Simulation summary

| crystal | space group | case | theory | surface electron affinity (EA) [eV] |
|---|---|---|---|---|
| CuAlF6 | R-3 | (11-20) surface, 9.7 Å film | LDA+U | 9.8 |
| HfMgO₃ | R-3, rhombohedral | (0001) surface, Mg termination above 3 O, from the bulk band edges | HSE06 hybrid DFT | 0.0 |
| CdSiN2 | Pna21 | (100) surface, ending in N over CdSi, from the bulk band edges | HSE06 hybrid DFT | 3.2 |
| NbS₃-I | P-1, triclinic | (10-2) surface, S termination above a half layer of S and S, from the bulk band edges | r2SCAN+rVV10 | 4.5 |
| RhSbO₄ | I4₁md, tetragonal | (100) surface, O termination above RhSbO₂, from the bulk band edges | HSE06 hybrid DFT | 5.6 |
| half-Heusler SnNiTh | - | (100) surface, Ni termination above ThSn, from the bulk band edges | HSE06 hybrid DFT | 3.6 |
| GaBNP | P3m1, trigonal | (11-20) surface, 9.5 Å film | r2SCAN+D4 | 3.8 |
| Pd₂OCl₂ | I4₁/amd, tetragonal | (101) surface, Cl termination above O, from the bulk band edges | r2SCAN meta-GGA | 5.2 |
| SnHgAg₂S₄ | I-42m, tetragonal | (001) surface, a half layer of Ag termination above 2 S, from the bulk band edges | r2SCAN+rVV10 | 5.1 |
| calcite-type AlBO₃ | R-3c, rhombohedral | (10-14) surface, O termination above AlBO, from the bulk band edges | r2SCAN meta-GGA | 1.5 |
| HfVO4 | C2/m | (010) surface, ending in HfVO4 over HfVO4, from the bulk band edges | r2SCAN+U | 4.2 |
| In₃Sc₂YSe₆ | C2/m, monoclinic | (131) surface, 2 Se termination above YSc₂In₃Se₂, from the bulk band edges | r2SCAN+rVV10 | 3.1 |
| Mg2SnGeP4 | I-4 | (110) surface, ending in P over MgSn, from the bulk band edges | HSE06 hybrid DFT | 3.5 |
| PbSe₂ | Pa-3, cubic | (110) surface, Se termination above Pb (out of Pb₂Se₂) and Se, from the bulk band edges | r2SCAN+rVV10 | 3.9 |
| ZrNF | P21/c | (100) surface, ending in F over Zr, from the bulk band edges | HSE06 hybrid DFT | 5.3 |
| Fe₂Sr₂O₅ | Ima2, orthorhombic | (110) surface, a half layer of Fe termination above SrO, from the bulk band edges | r2SCAN+U | 1.9 |
| Cd₄MgSe₅ | R3m, rhombohedral | (11-20) surface, Cd4MgSe5 termination above Cd4MgSe5, from the bulk band edges | HSE06 hybrid DFT | 4.5 |
| chalcopyrite GaAgTe₂ | - | (001) surface, a half layer of Te termination above AgGa, from the bulk band edges | HSE06 hybrid DFT | 3.7 |
| Sn₂PbK₂Se₄ | C2/m, monoclinic | (010) surface, 8.3 Å film | HSE06 hybrid DFT | 2.3 |
| C₂H₂F₃KO₄S | P2₁/c, monoclinic | (100) surface, F termination above F and H, from the bulk band edges | r2SCAN+rVV10 | 0.7 |